Sc2Co2Ga (space group Immm) was studied in r²SCAN, where its formation energy equals -0.4 eV per atom.

KLi2TaS4 (space group I-42m) was studied in the Bethe-Salpeter equation (on r2SCAN's bands), where its S_1 exciton binding energy (BSE) equals 0.969 eV, its E(first bright exciton) − E(S_1) equals 0.000 meV, its energy difference ΔE between the first non-dark singlet state and the lowest singlet state equals 0.000 meV, its total oscillator strength of the lowest bright exciton equals 0.18 per nm³, its first bright exciton's oscillator strength in its most strongly absorbed polarisation equals 0.3 per nm³ and its singlet–triplet energy gap ΔE_ST equals 169.1 meV.